First-principles data

Ba₂BeAs₂ [Ibam, #72] | r2SCAN+rVV10 | E_above_hull: 0.0 meV/atom | cohesive energy of the solid: 4.00 eV atom⁻¹ | calculated density: 5.07 g cm⁻³
C9H10N2O [P-1] | r2SCAN + SOC | SOC-corrected r2SCAN band gap: 3.14 eV
TiIr₄Al₅ [P4/mmm, #123], (110) slab, slab thickness = 6.2 Å | r2SCAN | DOS within ~0.2 eV of E_F: 0.627 states/eV per atom
L12 FePd₃, Pd-site Rh, sublattice concentration 1/24 | PBEsol (remark: doubtful) | net magnetic moment of the simulation cell (spin only): 34.11 μB
dehydroxylated pyrophyllite (Al₂Si₄O₁₁) [P1̄, #2] | r2SCAN+D4 | E_form: -3.1 eV atom⁻¹
Sn₂SeS₃ [P1̄, #2] | r2SCAN+rVV10 | elastic constant C24: 1.9 GPa | elastic constant C25: 0.5 GPa | elastic constant C26: 26.1 GPa | elastic constant C34: 5.5 GPa | elastic constant C35: -18.1 GPa | elastic constant C36: 4.9 GPa
Ba2Ir2Sn2B [C2/m] | r2SCAN | unscreened Drude plasma frequency ħω_p: 2.58 eV | lowest principal unscreened plasma frequency: 1.62 eV | energy of the lowest plasmon mode: 11.20 eV | solar absorptivity of the opaque material: 55 % | luminous transmittance T_lum for a 10 nm thin film: 37 % | bandwidth of hyperbolic dispersion: 0.00 eV
Ni3GeSe4 [Pmm2] | r2SCAN | calculated E_g: 0.0 eV